r2SCAN+rVV10 gives SeTe7W4 (space group Cm) (-0.8% [001] uniaxial strain) a distance from tellurium to the furthest atom in its first coordination sphere of 2.730 Å and a strain averaged over the two transverse directions of 0.159 %.